Simulation summary

A15 V$_{3}$Au, titanium at the gold position, 1-in-8 replacement | r2SCAN+SOC | density of states within about 0.4 eV of the Fermi level: 1.222 states/eV per atom
rutile germania [P4$_{2}$/mnm, no. 136], defect pair of nitrogen at the oxygen position and nitrogen at the oxygen position | HSE | binding energy (positive if they attract) (Fermi level at mid-gap): -0.01 eV | binding energy (positive if they attract) (Fermi level at the conduction band's bottom): -0.22 eV | binding energy (positive if they attract) (between neutral defects): -0.01 eV
TlSeS2 [P1] | r2SCAN+rVV10 | mean Bader basin volume (Tl): 30.9 Å³ | mean Bader basin volume (Se): 28.9 Å³ | mean Bader basin volume (S): 26.2 Å³
Sr$_{4}$ZnIn [P4/mmm, no. 123], uniaxial [001] strain of -2.4% | SevenNet-0 (machine-learned potential) | volume: 39.5 Å³/atom